Simulation summary

Al4GaFe5 (space group P4/mmm), (001) facet / DFT (r2SCAN) / surface energy 1.92 J/m2
Ba3SrCa2 (space group P4/mmm), (110) surface, 6.6 Å film / PET-OMat-S (machine-learned potential) / surface energy 0.24 J/m2
zinc-blende CdSe (space group F-43m), (100) surface, ending in half a plane of Cd over Se / r2SCAN+rVV10 / surface energy 0.57 J/m2
SrMnTeO6 (space group P312), (10-12) surface / DFT (r2SCAN) (remark: may be polar) / surface energy 1.10 J/m2